Simulation summary

| Formula | Space group | System | Method | Remark | Result |
|---|---|---|---|---|---|
| C<sub>28</sub>H<sub>16</sub>Cd<sub>2</sub>N<sub>4</sub>O<sub>8</sub> | P-1 | - | r2SCAN+rVV10 | - | field gradient Vzz (Cd) -8.78 ×10²¹ V/m²; field gradient's asymmetry (Cd) 0.50 |
| Cmcm TiSi2(010) on P-3m1 Ge2Sb2Te5(0001) | - | - | r2SCAN+rVV10 with HSE06 band edges | this method failed a lab check: a barrier's change between two metals on one substrate | electron barrier -0.147 eV; hole barrier 0.480 eV |
| Cu3(TeO3)2F2 | C2/m | - | r2SCAN+rVV10 | - | energy above hull 88 meV/atom; cohesive energy 3.92 eV/atom; density 5.16 g/cm³; formation energy with spin-orbit coupling -1.118 eV/atom |
| Y3Si2Te2 | P-6m2 | partner: Mg(0001) | r2SCAN+rVV10 | - | work of adhesion to Mg(0001) by r2SCAN+rVV10 1.70 J/m² |
| BaGa(BO<sub>3</sub>)F<sub>2</sub> | P6<sub>3</sub>/m | sulfur dopant on a fluorine site | r2SCAN with HSE06 band edges | further charges may be stable | zero phonon line (electron capture at charge 0) 4.12 eV; relaxation energy (electron capture at charge 0) 1.12 eV; mean phonon energy (electron capture at charge 0) 56 meV; lower bound on the Huang Rhys factor (electron capture at charge 0) 20.1; classical barrier to nonradiative capture (electron capture at charge 0) 2.02 eV; emission peak if radiative (electron capture at charge 0) 3.00 eV |
| Y4O4S3 | Amm2 | - | r2SCAN meta-GGA | - | mean longitudinal polar phonon 47 meV |
| YMgInTe<sub>3</sub> | Cmcm | - | r2SCAN+rVV10 and r2SCAN | - | strongest infrared line 126 cm-1; strongest infrared line's intensity 391 km/mol; total infrared intensity 1551 km/mol; highest polar longitudinal frequency 292 cm-1 |
| Ga<sub>4</sub>B<sub>3</sub>N<sub>7</sub> | R3m | - | HSE06 hybrid DFT | - | elastic constant C33 652.9 GPa; elastic constant C44 118.5 GPa; Poisson's ratio (Hill average) 0.306; Vickers hardness (empirical estimate) 16.50 GPa; longitudinal speed of sound in a polycrystal 8.502 km/s; transverse speed of sound in a polycrystal 4.492 km/s |
| ZrIrCuIn | F-43m | - | r2SCAN meta-GGA | - | shear modulus 45.5 GPa; Young's modulus 125 GPa; Poisson ratio 0.37; density 11.3 g/cm³; hydrostatic bulk modulus 167 GPa; universal anisotropy index 1.8 |
| Mg2NbN3 | C2/c | Mg vacancy, in the growth that favours it most | r2SCAN with HSE06 band edges | - | formation energy with Fermi level at valence band top (charge +4) 3.89 eV; formation energy with Fermi level at valence band top (charge -2) 6.02 eV |
| CdNiSnO4 | Imma | - | r2SCAN+U shifted to the HSE06 gap | - | computed onset above band gap 1.21 eV; onset of direct absorption at 10 per μm 3.95 eV; direct absorption at 589 nm 0.00 per μm; efficiency of an ideal solar cell 0.5 μm thick by direct absorption 3.3 % |
| K2CaTiO4 | Pmn21 | - | r2SCAN meta-GGA | - | computed band gap 4.05 eV |
| CoFeCrO4 | P4122 | - | r2SCAN+U | - | bulk over shear modulus 2.62; longitudinal sound speed 7.45 km/s; transverse sound speed 3.75 km/s; mean sound speed 4.20 km/s; Debye temperature 570 K; minimum lattice thermal conductivity 1.7 W/(m K) |
| V<sub>2</sub>Se<sub>9</sub> | C2/c | - | r2SCAN+rVV10 | - | computed band gap 0.89 eV |
| Na<sub>2</sub>TbWO<sub>4</sub>(PO<sub>4</sub>) | Ibca | - | r2SCAN shifted to the HSE06 gap | - | refractive index at 589 nm (along a) 1.71; refractive index at 589 nm (along b) 1.75; refractive index at 589 nm (along c) 1.72 |
| CsNaLiSb | P2<sub>1</sub>/m | - | r2SCAN+rVV10 shifted to the HSE06 gap | - | computed onset above band gap 0.38 eV; onset of direct absorption at 10 per μm 2.20 eV; direct absorption at 589 nm 7.3 per μm; efficiency of an ideal solar cell 0.5 μm thick by direct absorption 24.8 % |
| BaAsF<sub>5</sub> | P-1 | - | r2SCAN meta-GGA | - | highest polar longitudinal frequency 642 cm-1 |
| W(110) on Al-ended Nb2AlC(0001) (211 MAX structure) | - | - | r2SCAN+rVV10 | - | work of separation 4.50 J/m²; work of adhesion (at most twice the metal's surface energy) 4.50 J/m²; contact angle 81.4 degrees; spacing 2.17 Å |
| ordered Mg<sub>0.125</sub>Zn<sub>0.875</sub>O | Cm | Mg 2p3/2 core level | HSE06 hybrid DFT | - | binding energy from the valence band top 47.14 eV |
| SrCaGe | Pnma | holes | r2SCAN + SOC | The undoped crystal's own electrons and holes change the coefficient by 10 μV/K or more up to 10¹⁸ per cm³ at 600 K and up to 10¹⁹ at 900 K, and the second set's often at heavier doping and lower temperature too. Those values, of which some even have their sign reversed, hang on the gap, and on giving electrons and holes the same relaxation time. r2SCAN usually makes a gap too narrow | highest power factor over relaxation time (300 K) 12 ×10¹⁰ W/(m K² s); highest power factor over relaxation time (600 K) 22 ×10¹⁰ W/(m K² s); highest power factor over relaxation time (900 K) 29 ×10¹⁰ W/(m K² s) |
| ordered SrHf<sub>0.25</sub>Ti<sub>0.75</sub>O<sub>3</sub> | Cmmm | electrons | HSE06 + SOC | - | highest power factor over relaxation time (with a coefficient of at least 100 microvolt per K, 600 K) 15 ×10¹⁰ W/(m K² s) |
| Co<sub>3</sub>Pt<sub>5</sub> | Cmmm | double counting: fixed, kelvin: 600 | r2SCAN+DMFT at 600 K with a fixed double counting | - | magnetic ions' share of the states at the poorer edge of the gap by DMFT, taken as 0 if there is no gap or a wide band sets it 0.00 % |
| mercury peroxide | C2/m | - | r2SCAN+rVV10 shifted to the HSE06 gap | - | refractive index at long wavelengths 2.19; electronic permittivity 4.79; refractive index at 589 nm 2.31; birefringence at long wavelengths 0.463; birefringence at 589 nm 0.577; onset of direct absorption at 1 per μm 2.79 eV |
| Ba3Au3In8 | Immm | - | r2SCAN meta-GGA | - | nearest neighbours (Au–In) 2.78 Å; nearest neighbours (Ba–Au) 3.35 Å; nearest neighbours (Ba–In) 3.60 Å |